Simulation summary

| Crystal | Symmetry | Method | Conventional cell volume [Å³] | Number of formula units Z |
|---|---|---|---|---|
| Ga$_2$AlZn$_3$Y$_6$ | Immm, orthorhombic | SG4 | 530.0 | 2 |